Computed values

Within r2SCAN+rVV10, C32H32N2O4S4 in P-1 is found to have a cell volume (Z = 1) of 727.4 Å³ and a volume per atom of 9.830 Å³.
Sn2O in P42/mnm was studied in HISS, where its volume of the conventional unit cell (6 atoms) equals 128.2 Å³.